Computed values

compound; symmetry; theory; remark; highest-frequency Γ mode without LO–TO splitting [cm⁻¹]
tetragonal BNbO₄; I4̄, no. 82; DFT (PBEsol); without LO-TO splitting; 1116